Computed values

Crystal & Symmetry & Case & Theory & Result \\
\hline
Cu$_6$Sn$_5$ with Co substituted for 6 of the 12 Cu atoms & - & - & DFT (r2SCAN) & volume change on forming from the elements -10.56 %; heat of formation -0.0321 eV/atom; energy above competing phases 0.0005 eV/atom \\
BaSn$_2$Sb$_2$ & R$\bar{3}$m & - & r²SCAN+rVV10 & energy above hull 106 meV/atom; cohesive energy 3.39 eV/atom; states at Fermi level 0.009 per eV per atom; unenhanced Sommerfeld coefficient 0.10 mJ/(mol K²); density 5.27 g/cm³; formation energy with spin-orbit coupling -0.436 eV/atom \\
Ca$_2$CuAl & Amm2 & - & DFT (r2SCAN) & energy above hull 79 meV/atom; cohesive energy 3.07 eV/atom; states at Fermi level 0.69 per eV per atom; unenhanced Sommerfeld coefficient 6.48 mJ/(mol K²); density 2.69 g/cm³ \\
NaTiHfTe4 & Cm & on the lattice of NaCrHfTe4 & PBEsol+DMFT & electronic heat capacity coefficient γ 17.213 mJ/(mol K²) \\
Sr$_2$PdPt$_3$Sb$_4$ & P$\bar{4}$m2 & - & DFT (r2SCAN) & energy above hull 0.0 meV/atom; cohesive energy 4.35 eV/atom; states at Fermi level 0.49 per eV per atom; unenhanced Sommerfeld coefficient 11.6 mJ/(mol K²); density 9.61 g/cm³; formation energy with spin-orbit coupling -0.836 eV/atom \\
Mg$_6$ZnCoO$_8$ & P4/mmm & - & r²SCAN+U & isochoric heat capacity (50 K) 14 J/(mol K); isochoric heat capacity (100 K) 83 J/(mol K); isochoric heat capacity (200 K) 230 J/(mol K); isochoric heat capacity (298 K) 304 J/(mol K); isochoric heat capacity (600 K) 371 J/(mol K); isochoric heat capacity (1000 K) 389 J/(mol K) \\
CuAg7 & R-3m & - & DFT (r2SCAN) & energy above hull 43 meV/atom; cohesive energy 2.95 eV/atom; states at Fermi level 0.26 per eV per atom; unenhanced Sommerfeld coefficient 4.88 mJ/(mol K²); density 10.24 g/cm³ \\
NiSbSe & Pmn21 & - & DFT (r2SCAN) & energy above hull 0.0 meV/atom; cohesive energy 3.56 eV/atom; states at Fermi level 0.51 per eV per atom; unenhanced Sommerfeld coefficient 3.63 mJ/(mol K²); density 7.34 g/cm³; formation energy with spin-orbit coupling -0.312 eV/atom \\
LaRhP & I41md & - & PBEsol+DMFT & electronic heat capacity coefficient γ 3.837 mJ/(mol K²) \\
PtSi$_3$ & P$\bar{3}$m1 & - & PET-MAD, harmonic, at constant volume, on a structure that the potential relaxed and DFT didn't & harmonic heat capacity at 298 K by a learned potential 86.0 J/(mol K) \\
YCo$_3$ & R$\bar{3}$m & - & DFT (r2SCAN) & energy above hull 42 meV/atom; cohesive energy 4.66 eV/atom; states at Fermi level 0.88 per eV per atom; unenhanced Sommerfeld coefficient 8.28 mJ/(mol K²); density 7.51 g/cm³ \\
LaCu$_2$Au & Cmcm & - & DFT (r2SCAN) & energy above hull 63 meV/atom; cohesive energy 4.18 eV/atom; states at Fermi level 0.49 per eV per atom; unenhanced Sommerfeld coefficient 4.64 mJ/(mol K²); density 9.97 g/cm³; formation energy with spin-orbit coupling -0.407 eV/atom \\